| Compound | Space group | Case | Theory | Result | measured |
|---|---|---|---|---|---|
| CaFeRh | Imma, No. 74 | - | r²SCAN | magnetic moment 0.00 μB/atom | - |
| Mg7MnV2O10 | C2/m, No. 12 | - | r²SCAN+U | magnetic moment 0.00 μB/atom | - |
| AgCd(SO4)2 | C2/m, No. 12 | - | r²SCAN | formation energy -1.26 eV/atom | - |
| Hf2Ti4PdSb | Pm, No. 6 | - | r²SCAN | formation energy -0.35 eV/atom | - |
| SrCa2P2 | P-3m1 | La on Sr's site | r²SCAN+rVV10 with HSE06 band edges | transition level above valence band (+1/0) 2.19 eV; transition level below conduction band (+1/0) 0.13 eV | - |
| ordered In0.5Al0.5Sb | P-4m2, No. 115 | substitutional silicon impurity at the aluminum site, defect formation energy minimized over growth conditions | r²SCAN+rVV10 with HSE06 band edges | formation energy with Fermi level at valence band top (charge +1) 0.30 eV; formation energy with Fermi level at valence band top (charge 0) 1.35 eV; formation energy with Fermi level at valence band top (charge -1) 2.70 eV | - |
| CsHgIn2Br8 | R-3, No. 148 | - | r²SCAN+rVV10 | mean Bader basin volume (Cs) 40.5 Å³; mean Bader basin volume (Hg) 28.7 Å³; mean Bader basin volume (In) 19.3 Å³; mean Bader basin volume (Br) 39.4 Å³ | - |
| antifluorite Na2O | - | - | r²SCAN0 | calculated least direct gap 4.65 eV; density 2.54 g/cm³; energy above competing phases -388 meV/atom | density = 2.39 g/cm³ (298 K) |